Y2MgAl (P4/mmm) by GGA-PBEsol -> unit cell volume 98.05 Å³, number of formula units Z 1
strontium monouranate (Cmmm) by r²SCAN -> cell volume (12 atoms) 196.4 Å³, volume per atom 16.37 Å³
NaAc2FeS6 (Fm-3m) by BEEF-vdW -> volume of the unit cell 876.9 Å³, number of formula units Z 4, volume per atom 21.92 Å³
In4Sb3As (P-43m) by PBE+D3(BJ) -> cell volume 269.7 Å³, number of formula units Z 1
Sr2SnS3Se (Ama2) by HSE06 -> cell volume (28 atoms) 798.1 Å³
delta-Ni2Al3 (P-3m1) by PET-OMat-S (machine-learned potential) -> volume of the conventional unit cell 69.02 Å³, number of formula units Z 1
La3Sn2 (P4/mbm) by r²SCAN -> cell volume (10 atoms) 337.4 Å³, volume per atom 33.74 Å³
Ta4SbS (Pmma) by r²SCAN -> volume of the conventional unit cell (Z = 2) 247.0 Å³
In4AlGaAs6 (Cm) by r²SCAN+D3(BJ)-ATM -> volume of the conventional unit cell (Z = 2) 627.3 Å³, volume per atom 26.14 Å³
NbTeOF7 (Cm) by r²SCAN+rVV10 -> volume of the unit cell 310.0 Å³, number of formula units Z 2
CuAuI2 (C2/m) by r²SCAN+rVV10 -> cell volume V (Z = 2) 243.1 Å³
In3Se2S2 (C2/m) by GGA-PBEsol -> volume of the unit cell 326.8 Å³, number of formula units Z 2
Zn2HgSSe2 (Cmc21) by r²SCAN -> volume of the conventional unit cell (Z = 4) 568.1 Å³, volume per atom 23.67 Å³
Fe2TiSi (Cm) by r²SCAN -> conventional cell volume (24 atoms) 301.9 Å³
ScNb4C4 (C2/m) by r²SCAN -> unit cell volume (18 atoms) 225.7 Å³
Rb3Li2I5 (Immm) by r²SCAN -> conventional cell volume 776.9 Å³, number of formula units Z 2